First-principles data

Within r2SCAN, the Si (110)/Ni3Si interface, with interfacial Zr is found to have a γ_int of 0.13 J m-2.
the 6H-SiC (000-1)/ZrCr2 interface was studied in r2SCAN, where its γ_int equals 0.28 J m-2.
Within r2SCAN, the c-BN (110)/Mo3Ga interface is found to have a γ_int of 4.24 J m-2.
PdSi on Si(001), with segregated Zr was studied in r2SCAN, where its γ_int equals 0.74 J m-2.
Within r2SCAN, the Cd2SeTe (110)/Ag interface is found to have a γ_int of 0.679 J m-2.
the c-BN (110)/YNi interface was studied in r2SCAN, where its γ_int equals 2.62 J m-2.
Within r2SCAN, Hf2Ni on GaN(0001) is found to have a γ_int of -2.58 J m-2.
Within r2SCAN, the F-terminated diamond (111)/PtSn interface is found to have a γ_int of -4.84 J m-2.
Within r2SCAN, the β-Ga2O3 (001)/Hf2Cu interface is found to have a γ_int of -4.26 J m-2.
Within r2SCAN, the Ge (110)/Lu3Si5 interface is found to have a γ_int of 0.09 J m-2.
the Ge (110)/Nb3Au2 interface was studied in r2SCAN, where its γ_int equals 0.60 J m-2.
Within r2SCAN, ErH2 on Ge(110) is found to have a γ_int of 0.50 J m-2.
Within r2SCAN, the AlN (000-1)/TiPdGe interface is found to have a γ_int of 1.97 J m-2.
the Cd2SeTe (001)/SrVO3 interface was studied in r2SCAN, where its γ_int equals 0.05 J m-2.
the AlN (0001)/TaSi2 interface was studied in r2SCAN, where its γ_int equals 2.50 J m-2.
the AlP (001)/Zr interface was studied in r2SCAN, where its γ_int equals -0.952 J m-2.